DFT results

Ge vacancy in BaGe2O5 [Cmce] (site 8f at 0 -0.0 0.36) was studied in r²SCAN with HSE06 band edges, where its zero-phonon line energy E_ZPL for capture of an electron by the defect with charge +1 equals 2.24 eV, its relaxation energy for electron capture in charge state +1 equals 1.16 eV, its mean phonon energy E_ph for capture of an electron by the +1 charge state equals 66 meV, its lower bound on the Huang–Rhys factor S for electron capture in charge state +1 equals 17.6, its classical electron capture barrier ΔE_b (initial charge +1) equals 0.25 eV and its free-to-bound emission peak (radiative electron capture, initial q = +1) equals 1.08 eV.
Interstitial O in β-Mg2P2O7 [C2/m] was studied in r²SCAN with HSE06 band edges, where its zero-phonon line energy E_ZPL for capture of an electron by the defect with charge -1 equals 4.51 eV, its relaxation energy for electron capture in charge state -1 equals 2.16 eV, its mean phonon energy E_ph for capture of an electron by the -1 charge state equals 80 meV, its lower bound on the Huang–Rhys factor S for electron capture in charge state -1 equals 26.9, its classical electron capture barrier ΔE_b (initial charge -1) equals 0.64 eV and its free-to-bound emission peak (radiative electron capture, initial q = -1) equals 2.35 eV.
Mn_Ti in PbTi3O7 [P21/m] (Wyckoff position 2e at (0.55, 0.25, 0.9)) was studied in r²SCAN with HSE06 band edges, where its zero-phonon line (ZPL) for hole capture at q = -1 equals 1.82 eV, its structural relaxation energy after a defect of charge -1 captures a hole equals 1.18 eV, its average phonon energy for hole capture in charge state -1 equals 63 meV, its lower bound on the Huang–Rhys factor S for hole capture in charge state -1 equals 18.8 and its classical nonradiative hole-trapping barrier (defect charge -1 before capture) equals 0.09 eV.
H_i in Rb2NaAl6F21 [C2] was studied in r²SCAN with HSE06 band edges (remark: By its imaginary polar vibration the perfect crystal would distort at 0 K, and these numbers are for the undistorted form), where its zero-phonon line (ZPL) for hole capture at q = 0 equals 6.84 eV and its structural relaxation energy after a defect of charge 0 captures a hole equals 6.02 eV.
Within r²SCAN with HSE06 band edges, V_Rh in HgRh2Se4 [Fd-3m] is found to have a zero-phonon line energy E_ZPL for capture of an electron by the defect with charge +1 of 0.54 eV and a relaxation energy for electron capture in charge state +1 of 0.58 eV.
P_i in MgSiP2 [Pna21] was studied in r²SCAN with HSE06 band edges (remark: further charges may be stable), where its zero-phonon line energy E_ZPL for capture of an electron by the defect with charge 0 equals 1.33 eV, its relaxation energy for electron capture in charge state 0 equals 0.25 eV, its mean phonon energy E_ph for capture of an electron by the 0 charge state equals 39 meV, its lower bound on the Huang–Rhys factor S for electron capture in charge state 0 equals 6.3, its classical electron capture barrier ΔE_b (initial charge 0) equals 1.18 eV and its free-to-bound emission peak (radiative electron capture, initial q = 0) equals 1.08 eV.
C_P in Sr2CaP2 [Ibam] was studied in r²SCAN+rVV10 with HSE06 band edges, where its zero-phonon line (ZPL) for hole capture at q = -1 equals 1.02 eV, its structural relaxation energy after a defect of charge -1 captures a hole equals 0.41 eV, its average phonon energy for hole capture in charge state -1 equals 24 meV, its lower bound on the Huang–Rhys factor S for hole capture in charge state -1 equals 17.3, its classical nonradiative hole-trapping barrier (defect charge -1 before capture) equals 0.23 eV and its E_em (radiative h⁺ capture, initial charge -1) equals 0.61 eV.
Within HSE, Se_i in cadmoselite (CdSe) is found to have a zero-phonon line energy E_ZPL for capture of an electron by the defect with charge +1 of 1.09 eV, a relaxation energy for electron capture in charge state +1 of 0.36 eV, a mean phonon energy E_ph for capture of an electron by the +1 charge state of 21 meV, a lower bound on the Huang–Rhys factor S for electron capture in charge state +1 of 17.0, a classical electron capture barrier ΔE_b (initial charge +1) of 0.37 eV and a free-to-bound emission peak (radiative electron capture, initial q = +1) of 0.73 eV.
Within r²SCAN with HSE06 band edges, V_Sn in cubic SnO2 [Pa-3] (remark: further charges may be stable) is found to have a zero-phonon line energy E_ZPL for capture of an electron by the defect with charge +3 of 1.30 eV, a relaxation energy for electron capture in charge state +3 of 1.11 eV, a mean phonon energy E_ph for capture of an electron by the +3 charge state of 77 meV, a lower bound on the Huang–Rhys factor S for electron capture in charge state +3 of 14.4 and a classical electron capture barrier ΔE_b (initial charge +3) of 0.01 eV.
Within r²SCAN with HSE06 band edges, Mn_Mo in NdMoO4Br [P-1] (2i site at (0.23, 0.82, 0.13)) is found to have a zero-phonon line energy E_ZPL for capture of an electron by the defect with charge 0 of 2.16 eV, a relaxation energy for electron capture in charge state 0 of 0.89 eV, a mean phonon energy E_ph for capture of an electron by the 0 charge state of 79 meV, a lower bound on the Huang–Rhys factor S for electron capture in charge state 0 of 11.1, a classical electron capture barrier ΔE_b (initial charge 0) of 0.45 eV and a free-to-bound emission peak (radiative electron capture, initial q = 0) of 1.27 eV.
Within r²SCAN with HSE06 band edges, N_O in Pb6B10O21 [P-1] (2i site at (0.26, 0.68, 0.89)) (remark: further charges may be stable) is found to have a zero-phonon line energy E_ZPL for capture of an electron by the defect with charge 0 of 2.59 eV, a relaxation energy for electron capture in charge state 0 of 1.42 eV, a mean phonon energy E_ph for capture of an electron by the 0 charge state of 92 meV, a classical electron capture barrier ΔE_b (initial charge 0) of 0.24 eV, a free-to-bound emission peak (radiative electron capture, initial q = 0) of 1.17 eV and a PL FWHM (300 K, electron capture, initial charge 0) of 0.87 eV.
Si_B in BiSnBS4 [P21] was studied in r²SCAN+rVV10 with HSE06 band edges, where its zero-phonon line (ZPL) for hole capture at q = 0 equals 1.25 eV, its structural relaxation energy after a defect of charge 0 captures a hole equals 0.64 eV, its average phonon energy for hole capture in charge state 0 equals 20 meV, its lower bound on the Huang–Rhys factor S for hole capture in charge state 0 equals 32.9, its classical nonradiative hole-trapping barrier (defect charge 0 before capture) equals 0.14 eV and its E_em (radiative h⁺ capture, initial charge 0) equals 0.61 eV.
V_S in K3Ge(OH)S3·H2O [P-1] (2i site at (0.23, 0.27, 0.91)) was studied in r²SCAN with HSE06 band edges (remark: further charges may be stable), where its zero-phonon line energy E_ZPL for capture of an electron by the defect with charge +2 equals 2.15 eV and its relaxation energy for electron capture in charge state +2 equals 1.49 eV.
Within r²SCAN with HSE06 band edges, Mg on Y's site in Y2SiO5 [P21/c] (site 4e at 0.03 0.13 0.23) (remark: further charges may be stable) is found to have a zero-phonon line energy E_ZPL for capture of an electron by the defect with charge 0 of 5.28 eV, a relaxation energy for electron capture in charge state 0 of 1.58 eV, a mean phonon energy E_ph for capture of an electron by the 0 charge state of 69 meV, a lower bound on the Huang–Rhys factor S for electron capture in charge state 0 of 23.0, a classical electron capture barrier ΔE_b (initial charge 0) of 2.17 eV and a free-to-bound emission peak (radiative electron capture, initial q = 0) of 3.70 eV.
Within r²SCAN with HSE06 band edges, Si on N's site in Sr(SCN)2 [C2/c] is found to have a zero-phonon line energy E_ZPL for capture of an electron by the defect with charge 0 of 1.97 eV, a relaxation energy for electron capture in charge state 0 of 0.59 eV, a mean phonon energy E_ph for capture of an electron by the 0 charge state of 56 meV, a classical electron capture barrier ΔE_b (initial charge 0) of 0.81 eV, a free-to-bound emission peak (radiative electron capture, initial q = 0) of 1.38 eV and a PL FWHM (300 K, electron capture, initial charge 0) of 0.48 eV.
N_O in titanite (CaTiSiO5) [C2/c] (Wyckoff position 8f (0.1, 0.21, 0.62)) was studied in r²SCAN with HSE06 band edges (remark: further charges may be stable), where its zero-phonon line energy E_ZPL for capture of an electron by the defect with charge 0 equals 2.70 eV, its relaxation energy for electron capture in charge state 0 equals 1.55 eV, its mean phonon energy E_ph for capture of an electron by the 0 charge state equals 65 meV, its lower bound on the Huang–Rhys factor S for electron capture in charge state 0 equals 24.0, its classical electron capture barrier ΔE_b (initial charge 0) equals 0.21 eV and its free-to-bound emission peak (radiative electron capture, initial q = 0) equals 1.14 eV.